We ran HSE06 on Sr on Hf's site in HfZrO4 (Pc) (an ordered alloy) and found that its metastable transition level above valence band (0/-1) is 1.37 eV, its metastable transition level below conduction band (0/-1) is 4.22 eV, its metastable transition level above valence band (-1/-2) is 1.01 eV and its metastable transition level below conduction band (-1/-2) is 4.57 eV.
When the C-Fe pair (C_O–Fe_Ga) in monoclinic Ga₂O₃ is calculated with r2SCAN, the metastable transition level above valence band (+4/+3) is 0.41 eV, the metastable transition level above valence band (+3/+2) is 1.29 eV and the metastable transition level above valence band (+2/+1) is 1.13 eV.
When the Sr-vacancy pair (Sr_Zr–V_O) in baddeleyite (ZrO₂) is calculated with HSE06, the metastable transition level above valence band (+1/0) is 0.54 eV and the metastable transition level below conduction band (+1/0) is 4.67 eV.
We ran r2SCAN on the Ge-O pair (Ge_Y–Oᵢ) in cubic Y₂O₃ (Ia3̄, cubic) and found that its metastable transition level above valence band (+1/0) is 1.55 eV and its metastable transition level above valence band (-2/-3) is 2.97 eV.
We ran HSE06 on the Mg-Si pair (Mg_Al–Si_Al) in corundum (Al₂O₃) (remark: some electrons of Mg_Al–Si_Al(-4) may be the host's own) and found that its metastable transition level above valence band (-3/-4) is 8.02 eV and its metastable transition level below conduction band (-3/-4) is 0.09 eV.
We ran r2SCAN on the S-Sn pair (S_P–Sn_In) in zinc blende InP and found that its metastable transition level above valence band (+2/+1) is 0.83 eV and its metastable transition level above valence band (+1/0) is 0.87 eV.
We ran r2SCAN on C on N's site next to O on N's site in wurtzite AlN (P63mc) and found that its metastable transition level above valence band (-1/-2) is 4.99 eV.
We ran HSE06 on a vacancy of Sn next to interstitial H in rutile SnO2 (P42/mnm) (remark: v_Sn–H_i can rearrange into a lower defect) and found that its metastable transition level above valence band (-1/-2) is 1.71 eV and its metastable transition level below conduction band (-1/-2) is 1.13 eV.